First-principles data

We ran r²SCAN on a learned potential's paths on strontium hopping between interstitial positions in B1 strontia (ion charge: 2, path: the easiest) and found that its activation barrier for hopping is 0.47 eV.
When RbScGeBr₆ [P312, no. 149] is calculated with r²SCAN, the r2SCAN E_g w/o SOC is 2.96 eV.
When cesium iodide [P6₃/mmc, no. 194] is calculated with HSE06, the calculated minimum direct energy gap is 4.590 eV. Measurements on CsI (Pm-3m) find a band gap of 6.2 eV.
We ran HSE06 on Ca₆MoO₈ [Fm-3m, no. 225] and found that its calculated lowest direct bandgap is 1.87 eV and its calculated band gap with SOC is 1.79 eV.
We ran r²SCAN with HSE06's shift on Ti₂₂.₆Ga₄.₅La₄.₂Hf₃.₅O₆₅.₂ glass (remark: a learned potential made the glass) and found that its calculated Tauc bandgap E_g is 4.183 eV and its n (λ = 633 nm) is 2.269.
We ran r²SCAN+U on CuTi₃V₂(PO₄)₆ [P1, no. 1] and found that its modulus of rigidity is 53.6 GPa, its elastic modulus is 142 GPa, its Poisson's ratio is 0.32, its mass per unit volume is 3.34 g/cm³, its bulk modulus is 133 GPa and its elastic anisotropy index Aᵁ is 0.62.
When Ti₅AlPb₂ [I4/mcm, no. 140] is calculated with r²SCAN, the Pb 6p electron count per atom (filled states) is 3.2 and the DOS-weighted average of E − E_F over occupied Pb 6p states is -2.86 eV.
When a L12 NbRh₃(100)/tetragonal Hf₃Si₂(111) stack is calculated with r²SCAN+rVV10, the interfacial work of separation is 4.90 J m-2, the shortest distance across the interface is 2.25 Å and the contact potential difference Φ(NbRh₃) − Φ(Hf₃Si₂) is 0.258 eV.
We ran r²SCAN on SrNiPdGa₂ [I-4m2, no. 119] and found that its Bader volume averaged over Sr sites is 18.6 Å3, its Bader volume averaged over Ni sites is 17.3 Å3, its Bader volume averaged over Pd sites is 21.9 Å3 and its Bader volume averaged over Ga sites is 19.2 Å3.
We ran SOGGA on CaC2-type yttrium dicarbide (-2% biaxial strain in the (001) plane) and found that its lowest ω_opt(Γ) (< 0 if imaginary) is 383.6 1/cm.
When scandium aluminate [R3c, no. 161] is calculated with r²SCAN, the mass per unit volume is 4.08 g/cm³, the ΔE vs. competing phases is 55 meV/atom and the E_coh is 6.76 eV atom⁻¹. In the lab, ScAlO3 (perovskite, Pnma) shows a density of 4.28 g/cm³.
When ZnSnTeO₆ [P321, no. 150] (at 300 K) is calculated with r²SCAN, the lattice thermal conductivity (κ_l) along [100] is 5.7 W/(m·K), the lattice thermal conductivity along [010] is 5.7 W/(m·K) and the LTC along the c-axis is 5.1 W/(m·K).